Compound & Space group & Functional & Remark & Result \\
\hline
Bi3Mn4 & C2/m & DFT (r2SCAN) & another spin order may be lower & magnetic moment per formula unit 16.40 μB \\
KSc2Te3 & P-3m1 & r2SCAN+rVV10 & - & magnetic moment per formula unit 0.00 μB \\
Sr2NiB2O6 & P21/c & DFT (r2SCAN) & another spin order may be lower & magnetic moment per formula unit 2.00 μB \\
O4Rb4Ru & C2/m & DFT-PBEsol & other calculations of this phase find no net moment & total spin moment per formula unit 2.00 μB \\
In2NbSc & P4/mmm & DFT (r2SCAN) & - & magnetic moment 0.6 μB/formula unit \\
GaHfIrOs & F-43m & r2SCAN+rVV10 & - & total magnetic moment 0.00 μB per formula unit \\
Al3BaTi5 & P21/c & DFT (r2SCAN) & - & net magnetic moment per f.u. 0.2 μ_B \\
InO4Pd2 & I41/a & r2SCAN+rVV10 & - & total spin moment 0.00 μB/formula unit \\
As3GaSnZn & C2221 & hybrid DFT (HSE06) & - & total magnetic moment 0.00 μB/formula unit \\
CuLa2O8Ti2 & Pc & hybrid DFT (HSE06) & - & magnetic moment 0.00 μB per formula unit \\
GeNi7O12 & R3 & r2SCAN+U & - & net magnetic moment per f.u. 8.0 μ_B \\
Bi2In2Sn5 & C2/m & r2SCAN+rVV10 & - & magnetic moment 0.00 μB per formula unit \\
RuMn2Pd & P4/mmm & DFT-PBEsol & - & total spin moment 0.00 μB/formula unit \\
GeIrO4 & P21/c & DFT (r2SCAN) & - & net moment per formula unit 0.00 μB \\
IrNi3 & P4/mmm & DFT (r2SCAN) & another spin order may be lower & magnetic moment 2.98 μB/formula unit \\
Au2CuTaTe4 & P31 & DFT (r2SCAN) & - & total magnetic moment 0.00 μB/formula unit \\